Task: estimate the r²SCAN result for a random solid solution of Cr$_x$Ni$_{1-x}$B (x = 0.5) [Cmcm].
Answer: average sphere-integrated spin moment magnitude per Ni atom 0.09 μ_B and average sphere-integrated spin moment magnitude per Cr atom 0.91 μ_B